{"formula": "Mg2ZnAs2", "sg": "P3m1", "xc": "DFT-HSE06", "net magnetic moment per formula unit [μB]": 0.00}
{"formula": "LiMg3Mn2Te6", "sg": "P1, no. 1", "xc": "DFT-r2SCAN", "net magnetic moment per formula unit [μB]": 9.0}
{"formula": "Y3U2O10", "sg": "C2/m, no. 12", "xc": "DFT-r2SCAN", "remark": "the magnetic order is undecided", "net magnetic moment per formula unit [μB]": 1.00}
{"formula": "FeCu8", "sg": "I4/mmm, no. 139", "xc": "EV93", "remark": "not the ground state", "net magnetic moment per formula unit [μB]": 2.88}
{"formula": "RbMnS2", "sg": "I-4m2", "xc": "SCAN", "remark": "not the ground state", "net magnetic moment per formula unit [μB]": 4.0}
{"formula": "CrMnB2", "sg": "Amm2, no. 38", "xc": "DFT-r2SCAN", "net magnetic moment per formula unit [μB]": 0.00}
{"formula": "Cd7Ga8SnP8S8", "sg": "P1", "xc": "r2SCANh", "net magnetic moment per formula unit [μB]": 0.00}
{"formula": "Heusler MnPd2Sb", "sg": "Fm-3m, no. 225", "xc": "PBE+D2", "net magnetic moment per formula unit [μB]": 4.34}
{"formula": "Mg3Pd2Ga9", "sg": "Immm", "xc": "r2SCAN+rVV10", "net magnetic moment per formula unit [μB]": 0.00}
{"formula": "Mn3P", "sg": "I-4", "xc": "BEEF-vdW", "remark": "doubtful; other calculations of this phase find no net moment", "net magnetic moment per formula unit [μB]": 0.90}
{"formula": "Rb2Sb4O11", "sg": "C2/m, no. 12", "xc": "DFT-r2SCAN", "net magnetic moment per formula unit [μB]": 0.00}
{"formula": "MoAu7", "sg": "Fm-3m, no. 225", "xc": "DFT-PBEsol", "remark": "another spin order may be lower", "net magnetic moment per formula unit [μB]": 3.39}
{"formula": "BaCu2O3", "sg": "Pnma, no. 62", "xc": "r2SCAN+U", "net magnetic moment per formula unit [μB]": 0.00}
{"formula": "Gd2Pt4ZnSi3", "sg": "P-4m2, no. 115", "xc": "DFT-r2SCAN", "net magnetic moment per formula unit [μB]": 0.00}
{"formula": "NaOH", "sg": "I4_1md, no. 109", "xc": "r2SCAN+D3", "net magnetic moment per formula unit [μB]": 0.00}
{"formula": "SrCdS2", "sg": "R-3m, no. 166", "xc": "r2SCAN+rVV10", "net magnetic moment per formula unit [μB]": 0.00}
{"formula": "CaBeC", "sg": "P42/mmc", "xc": "DFT-r2SCAN", "net magnetic moment per formula unit [μB]": 0.00}
{"formula": "RhCo11", "sg": "Pmm2, no. 25", "xc": "DFT-PBEsol", "remark": "another spin order may be lower", "net magnetic moment per formula unit [μB]": 18.04}
{"formula": "Li2CrInO4", "sg": "C2/m, no. 12", "xc": "optB86b-vdW+U", "net magnetic moment per formula unit [μB]": 0.00}
{"formula": "Ni3Pd2Si5", "sg": "P2_1/c, no. 14", "xc": "DFT-r2SCAN", "net magnetic moment per formula unit [μB]": 0.00}
{"formula": "TiMoCo4", "sg": "F-43m, no. 216", "xc": "DFT (LDA)", "net magnetic moment per formula unit [μB]": 0.00}
{"formula": "CoNi7", "sg": "P-6m2, no. 187", "xc": "DFT (LDA)", "net magnetic moment per formula unit [μB]": 5.94}
{"formula": "TiFeSb", "sg": "F-43m, no. 216", "xc": "DFT-PBEsol", "net magnetic moment per formula unit [μB]": 0.95}
{"formula": "LiNiCr(PO4)2", "sg": "Cm, no. 8", "xc": "r2SCAN+U", "net magnetic moment per formula unit [μB]": 0.00}
{"formula": "Cu5AgP2", "sg": "P-4, no. 81", "xc": "r2SCAN+rVV10", "net magnetic moment per formula unit [μB]": 0.00}
{"formula": "Ta3C2N", "sg": "P3m1, no. 156", "xc": "DFT-r2SCAN", "net magnetic moment per formula unit [μB]": 0.00}
{"formula": "GePN3", "sg": "P2_1, no. 4", "xc": "DFT-r2SCAN", "net magnetic moment per formula unit [μB]": 0.00}
{"formula": "LiSr2Be2N3", "sg": "C2/c", "xc": "r2SCAN+rVV10", "net magnetic moment per formula unit [μB]": 0.00}
{"formula": "CaCo3B", "sg": "Pm-3m", "xc": "DFT-PBEsol", "remark": "another spin order may be lower", "net magnetic moment per formula unit [μB]": 1.90}
{"formula": "NiNa2CuO4", "sg": "P2/m", "xc": "PBEsol+SOC", "net magnetic moment per formula unit [μB]": 2.53}
{"formula": "SnHSI", "sg": "C2/m, no. 12", "xc": "optB86b-vdW", "net magnetic moment per formula unit [μB]": 0.00}
{"formula": "ErAu2Sn", "sg": "I4/mmm, no. 139", "xc": "DFT-PBEsol", "remark": "another spin order may be lower", "net magnetic moment per formula unit [μB]": 2.51}